Calculated properties

With DFT-r2SCAN, we obtain for the yttrium tantalum boride YTaB$_{4}$ [P6/mmm, No. 191] a DOS near E$_{F}$ (about ±0.2 eV) of 0.145 states/eV per atom, a direction-averaged Drude plasma frequency of 4.668 eV, a free-carrier plasma energy in the ab plane of 5.063 eV, a Drude plasma energy ħω_p along the c axis of 3.754 eV, a directionally averaged resistivity–mean free path product of 18.25 10⁻¹⁶ Ω m² and a product of resistivity and electron mean free path in the ab plane of 15.59 10⁻¹⁶ Ω m². Calculations on intermetallic V$_{2}$Fe [I4/mmm, No. 139] (keeping the V$_{2}$Ru lattice) with DFT-PBEsol yield a DOS near E$_{F}$ (about ±0.2 eV) of 0.947 states/eV per atom, an average band velocity magnitude at E$_{F}$ of 3.041 10⁵ m/s, an electron spin polarization in an energy window around E$_{F}$ of 29.66 %, an isotropic shear modulus μ (Hill approximation) of 67.53 GPa, a polycrystalline Young's modulus (Hill) of 174.1 GPa and an elastic stiffness c11 of 224.4 GPa.